First-principles data

formula  symmetry  system  theory  result
P63/mmc NiSb(0001) on Ccce AuSn4(001)  -  -  r2SCAN+rVV10  shortest film–substrate distance 2.46 angstrom
Sc6AgAu5  Cmmm  -  DFT-r2SCAN  unscreened free-electron (Drude) plasma energy 4.51 eV; lowest bare plasma energy over all polarisations 4.15 eV; position of the lowest plasmon resonance 11.80 eV; plasmonic figure of merit −ε′/ε″ at 633 nm 0.52; opaque-surface solar absorptance α_sol 41 %; luminous transmittance T_lum for a 10 nm thin film 59 %
NiIr3  Cmmm  -  DFT-r2SCAN  unscreened free-electron (Drude) plasma energy 7.89 eV; lowest bare plasma energy over all polarisations 7.47 eV; plasmonic figure of merit −ε′/ε″ at 633 nm 0.73; opaque-surface solar absorptance α_sol 22 %; luminous transmittance T_lum for a 10 nm thin film 12 %; width of the photon-energy range with hyperbolic dispersion 0.00 eV
GeSi2S6  C2/c  temperature: 600 K  DFT-r2SCAN  frequency at 50% cumulative lattice thermal conductivity for 100 nm grains 49 cm⁻¹; frequency at 90% cumulative lattice thermal conductivity for 100 nm grains 165 cm⁻¹